- rhombohedral La2PdTe (R-3m): HSE unit cell volume (hexagonal axes) 376.1 Å³, number of formula units Z 3, volume per atom 31.34 Å³